Formula; Space group; Theory; Volume of the conventional unit cell (Z = 4) [Å³]
sodium zinc hydride Na2ZnH4; Cmcm; r2SCAN; 353.9